{"formula": "YLaAs₂Te₂", "sg": "No. 11", "case": "2/2 SL", "xc": "HSE06 hybrid DFT", "remark": "doubtful: it includes the strain energy of another functional's geometry", "formation energy from the elements [eV/atom]": -1.40}